Computed values

With r2SCANh, we obtain for Ba2PbTiO6 (Fm-3m, no. 225) a magnetic moment of 0.0 μB per atom. With PBEsol, we obtain for dolomite-type CaB2SnO6 a lowest optical phonon at the zone centre (negative if imaginary) of 164.0 cm⁻¹, a mean lattice thermal conductivity at 300 K of 10.38 W/(m K), a lattice thermal conductivity across the c axis at 300 K of 12.01 W/(m K), a lattice thermal conductivity along the c axis at 300 K of 7.103 W/(m K) and a mean lattice thermal conductivity at 300 K with a single isotope of each element of 10.63 W/(m K). With r2SCAN, we obtain for TcMn2B4 (Immm) a largest atomic moment of 2.36 μB, a magnetisation of 0.00 T, a size of the spin polarisation at Fermi level of 0.0 % and a lead of parallel spins over the best other order of -19 meV per magnetic atom. Calculations on ZrO2 (P42/nmc) (+2% biaxial strain in the (001) plane) with PBEsol yield a strain normal to the (001) plane of -0.759 %. Calculations on Gd2Ag2Zn (P4/mbm, no. 127) with r2SCAN yield a magnetic moment of 3.2 μB per atom. With r2SCAN+U, we obtain for MnCrIr2O5F3 (Pmn21, no. 31) a magnetic moment of 0.0 μB per atom. With r2SCAN, we obtain for BaTaS3 (P63/mmc, no. 194) a magnetic moment of 0.0 μB per atom. Calculations on TiNbSiGe (Cmm2, no. 35) with r2SCAN yield a formation energy of -0.4 eV per atom.